Computed values

DFT-LDA run on K2TiF6 in P-3m1, no. 164 finished: unit cell volume (9 atoms) = 118.4 Å³
r²SCAN run on KTe3 in C2/m, no. 12 finished: unit cell volume = 693.0 Å³, number of atoms in the cell = 16
GGA-PBEsol run on tetragonal W5Si3 finished: unit cell volume = 454.8 Å³, number of atoms in the cell = 32
r²SCAN run on Ba4Ca2Bi3 in I4/mmm, no. 139 finished: unit cell volume (36 atoms) = 1488 Å³